crystal; space group; method; absorption cross section per particle volume (C_abs/V) for a small sphere immersed in water, 400 to 700 nm [μm²/μm³]; absorption cross section per particle volume (C_abs/V) for a small sphere immersed in water, 700 to 1350 nm [μm²/μm³]
RhIrP6; C2/m; r²SCAN; 2.6; 0.27
HfZr3Ge2C2; P3m1; r²SCAN; 14; 6.4
ZrTi2PdN; P4/mmm; r²SCAN; 17; 5.2
Ca2YCu2Al7; R-3m; r²SCAN; 13; 4.9
Sc3Rh4Al; R-3m; r²SCAN; 20; 5.7
BaMg2In4Ga; R-3m; r²SCAN; 9.9; 2.3
La5PtSe4; I4/mmm; r2SCAN+rVV10; 22; 17
CaAu2Ge2; I4/mmm; r²SCAN; 23; 6.0
Au2InTe; P4/mmm; r²SCAN; 11; 3.2
La4Ga2Ge5; P2/m; r²SCAN; 14; 5.0
Sr2YPt4Ga3; P-4m2; r²SCAN; 23; 7.2
Y3Rh4In; P4/mmm; r²SCAN; 20; 6.3
CuSbTeO6; P-31c; r2SCAN+U; 5.6; 3.3
BaPb; Cmcm; r²SCAN; 14; 3.7
BaRh2Cu; R-3m; r²SCAN; 15; 3.8
Re3B; Cmcm; r²SCAN; 10; 3.7
ZrCuGeAs; P4/nmm; r²SCAN; 11; 4.8
Mg8SnBi2; C2/m; r²SCAN; 11; 4.0
Zr2Co3Cu; P63/mmc; r²SCAN; 13; 3.3
HfTi2Ta; P4/mmm; r²SCAN; 16; 4.8
IrTe2; C2/m; r²SCAN; 8.5; 3.4
SrIr2Si2; Fddd; r²SCAN; 15; 8.3
RhSnBi; F-43m; r²SCAN; 17; 5.6
ScRuCuZn; Pmmm; r²SCAN; 13; 4.1